Computed values

| formula | space group | theory | volume-specific absorption cross-section σ$_{abs}$/V of a small sphere in H₂O (400–700 nm) [μm²/μm³] | volume-specific absorption cross-section σ$_{abs}$/V of a small sphere in H₂O (700–1350 nm) [μm²/μm³] |
|---|---|---|---|---|
| La$_4$RhPt$_3$ | Pmm2, No. 25 | DFT (r2SCAN) | 14 | 7.9 |
| CaCuN | P4/mmm | DFT (r2SCAN) | 12 | 3.7 |
| Nb$_5$As$_4$ | I4/m, No. 87 | DFT (r2SCAN) | 13 | 4.9 |
| Sc$_3$Pd$_2$Ag$_3$ | P$\bar{6}$2m, No. 189 | DFT (r2SCAN) | 25 | 6.0 |
| Cs$_2$Ag$_2$Cl$_5$ | P4/mmm, No. 123 | r²SCAN+rVV10 | 5.0 | 21 |
| Sc2CoPdC | P4/mmm | DFT (r2SCAN) | 20 | 8.1 |
| Sr$_2$PtAu | P4/mmm, No. 123 | DFT (r2SCAN) | 24 | 11 |
| HfZr3Cu4 | Cm | DFT (r2SCAN) | 19 | 4.5 |